Computed values

PBEsol run on TiNbO4 (#115) finished: unit cell volume = 60.30 Å³, number of atoms in the cell = 6
r²SCAN+U run on chromium orthoniobate (CrNbO4) (#109) finished: unit cell volume = 261.6 Å³, number of formula units Z = 4, volume per atom = 10.90 Å³
r2SCAN run on Fe3Co (P-1) finished: conventional cell volume = 91.76 Å³, number of formula units Z = 2
r²SCANh run on Na2ZnGe2S6 (#9) finished: unit-cell volume (Z = 4) = 1023 Å³, volume per atom = 23.26 Å³
r2SCAN run on ordered BaRuAs0.5P0.5 (#74) finished: unit cell volume = 680.3 Å³, number of atoms in the cell = 24
r2SCAN run on LiHf36Sn18P17 (P-3m1) finished: unit-cell volume = 1474 Å³, number of atoms in the cell = 72
r2SCAN run on fluorite-type nickel disilicide finished: cell volume = 156.1 Å³, number of formula units Z = 4, volume per atom = 13.01 Å³
PBEsol run on Cs4K4TeSe3 (I4mm) finished: conventional cell volume (24 atoms) = 962.1 Å³, volume per atom = 40.09 Å³
HSE06 run on CsCd4Bi3 (#123) finished: cell volume V (8 atoms) = 277.1 Å³, volume per atom = 34.64 Å³
MACE-MPA-0 (machine-learned potential) run on Mo3Al5 (#42) finished: cell volume V = 487.4 Å³, number of atoms in the cell = 32
PBE run on Ta5W3PdSe (#129) finished: volume of the conventional unit cell (Z = 2) = 356.8 Å³
PBE+D3(BJ) run on AlInGa4As6 (#8) finished: conventional cell volume = 573.6 Å³, number of formula units Z = 2
PBEsol run on Hf2ZrFe6Al3 (#71) finished: cell volume V = 317.6 Å³, number of formula units Z = 2, volume per atom = 13.24 Å³
BEEF-vdW run on Sr2Zn3Al5 (#115) finished: conventional cell volume (Z = 1) = 215.7 Å³, volume per atom = 21.57 Å³
HSE06 run on Cs2SnBr4I2 (I4/mmm) finished: unit cell volume = 749.2 Å³, number of formula units Z = 2, volume per atom = 41.62 Å³
PBE run on In2Ga3ScN6 (#6) finished: conventional cell volume (Z = 1) = 164.1 Å³